InK5Br6 (space group C2/m) was studied in r2SCAN+rVV10, where its electron mass 4° off the a-axis equals 0.68 m₀, its conduction-band effective mass along b equals 0.71 m₀ and its effective mass of electrons at an angle of 4° to the normal of the ab plane equals 2.1 m₀.

Within DFT-r2SCAN, baddeleyite-type NbON (space group P21/c) is found to have an effective mass of electrons at an angle of 32° to the normal of the (100) plane of 1.1 m₀, a conduction-band effective mass along b of 1.5 m₀ and an electron effective mass at 32° from the c axis of 1.6 m₀.

MgIn2SnAs4 (space group I-42m) was studied in r2SCAN+rVV10, where its effective mass of electrons in the (001) plane equals 0.059 m₀ and its c-axis electron effective mass equals 0.062 m₀.

Within DFT-r2SCAN, MoCu3O3F3 (space group R3) is found to have an effective mass of electrons in the (001) plane of 1.0 m₀ and a c-axis electron effective mass of 3.9 m₀.

Within r2SCAN+rVV10, SnBi2Cs2S6 (space group C2/m) is found to have a conduction-band effective mass along b of 0.59 m₀, an electron mass 5° off the a-axis of 0.61 m₀ and an effective mass of electrons at an angle of 5° to the normal of the ab plane of 2.7 m₀.

Within r2SCAN+rVV10, C15H14N3O2Pd (space group P-1) is found to have an electron effective mass me* at 8° to [101] of 5.8 m₀ and an electron effective mass me* at 21° to [1−10] of 9.5 m₀.

Within r2SCAN+rVV10, SrS2 (space group Immm) is found to have an electron effective mass along a of 0.14 m₀, a conduction-band effective mass along b of 1.2 m₀ and a c-axis electron effective mass of 47 m₀.

Within r2SCAN+rVV10, Ba2CeZnS5 (space group Cmc21) is found to have an electron effective mass along a of 10 m₀.